Calculated properties

With r2SCAN, we obtain for Co2NiPt3 (Cmmm) a plasma frequency of 5.89 eV, a rms Fermi velocity of 4.95 ×10⁵ m/s, a resistivity times mean free path of 9.43 ×10⁻¹⁶ Ω m², a lowest plasma frequency of 5.44 eV, a highest plasma frequency of 6.11 eV and a resistivity times mean free path along best axis of 8.66 ×10⁻¹⁶ Ω m².

Calculations on melt-quenched amorphous S₀.₇₆Se₀.₁₄Si₀.₁ with r2SCAN (remark: a learned potential made the glass) yield a static dielectric constant of 4.98.

With r2SCAN, we obtain for Cu₂PO₄ (P1̄) a bulk over shear modulus of 2.21, a longitudinal sound speed of 5.49 km/s, a transverse sound speed of 2.92 km/s, a mean sound speed of 3.26 km/s, a Debye temperature of 428 K and a minimum lattice thermal conductivity of 1.2 W/(m K).

In the lab, KCl (NaCl type, Fm-3m) shows a band gap of 8.5 eV. Calculations on KCl (P6₃/mmc) with HSE06 yield a calculated band gap of 6.10 eV.

With r2SCAN, we obtain for La₄O₂Se₃ (C2/m) a calculated band gap of 0.00 eV.

Calculations on Ca2Pd5P2 (P4/mmm) with r2SCAN yield an elastic constant (C11) of 171 GPa, an elastic constant (C12) of 82.1 GPa, an elastic constant (C13) of 96.8 GPa, an elastic constant (C33) of 178 GPa, an elastic constant (C44) of 62.7 GPa and an elastic constant (C66) of 47.4 GPa.

Calculations on Ni₂AlSi (P4/mmm) with r2SCAN yield a unscreened plasma energy of free electrons of 6.28 eV, a least unscreened plasma energy over polarisations of 5.30 eV, a lowest plasmon of 20.32 eV, a sunlight absorbed by an opaque piece of 41 %, a daylight through a 10 nm film of 25 % and a width of hyperbolic range of 0.00 eV.

In experiments on Bi2Te3 (R-3m), the smallest direct gap is 0.18 eV. Calculations on Bi₂Te₃ (Fdd2) with MVS yield a calculated smallest direct gap of 0.896 eV.

Calculations on O_F in LiWF₆ (Fm3̄m) (1-in-24 replacement) with SOGGA yield a density of states within about 0.4 eV of the Fermi level of 0.824 states/eV per atom.

Calculations on a self-trapped hole in ZnAsF5 (C2/c) with r2SCAN yield a trapping energy of 1.50 eV, a level above valence band of 3.67 eV, a distortion energy of 2.17 eV and a hopping barrier of 0.57 eV.

With r2SCAN, we obtain for ZrCoPtZn (F4̄3m) a plasma frequency of 3.67 eV, a rms Fermi velocity of 5.10 ×10⁵ m/s and a resistivity times mean free path of 19.3 ×10⁻¹⁶ Ω m².

With r2SCAN, we obtain for brown phase BaNd₂CuO₅ a bulk over shear modulus of 2.04, a longitudinal sound speed of 5.56 km/s, a transverse sound speed of 3.03 km/s, a mean sound speed of 3.38 km/s, a Debye temperature of 411 K and a minimum lattice thermal conductivity of 1.1 W/(m K).

Calculations on BaCaGa₂Si₂ (P6₃/mmc) with r2SCAN yield a plasma frequency of 3.36 eV, a rms Fermi velocity of 4.72 ×10⁵ m/s, a resistivity times mean free path of 21.7 ×10⁻¹⁶ Ω m², a lowest plasma frequency of 2.84 eV, a highest plasma frequency of 3.59 eV and a resistivity times mean free path along best axis of 19.1 ×10⁻¹⁶ Ω m².

With r²SCAN+U, we obtain for Cu₃Mn(PO₄)₄ (Pm) a log moment slope with log volume of -0.18 and a hydrostatic bulk modulus of 27.4 GPa.

With r²SCAN+rVV10, we obtain for Zr₃SeCl₇ (P3m1) a mean Bader charge (Zr) of 1.95 e, a mean Bader charge (Se) of -1.03 e and a mean Bader charge (Cl) of -0.69 e.

Calculations on Sc₃BrCl₇ (Cm) with r²SCAN+rVV10 yield an electrons per atom (filled shells, Sc 3d) of 1.4, a band centre from the Fermi level (filled shells, Sc 3d) of -4.72 eV, an electrons per atom (filled shells, Br 4p) of 5.3, a band centre from the Fermi level (filled shells, Br 4p) of -5.46 eV, an electrons per atom (filled shells, Cl 3p) of 5.4 and a band centre from the Fermi level (filled shells, Cl 3p) of -5.25 eV.